Calculated properties

formula; symmetry; system; method; result
Tl2AgKO2; Cm; -; DD-RSH-CAM; calculated smallest direct gap 1.712 eV
Y6Au5Zn; Cmmm; -; DFT (r2SCAN); energy of formation -0.83 eV per atom
Cd3Ag2P10; R3m; substitutional Se impurity at the P site (Se_P), 9b position, fractional coordinates 0.18, 0.82, 0.24, optimal growth conditions for forming the defect; r2SCAN with HSE06 band edges; "formation energy with Fermi level at valence band top (charge +1) 0.61 eV; formation energy with Fermi level at valence band top (charge 0) 1.84 eV; formation energy with Fermi level at valence band top (charge -1) 3.16 eV"
Ag3Cu8Y; R3m; -; DFT (r2SCAN); "interband ε2 (3 eV) 10; interband ε2 (5 eV) 4.8"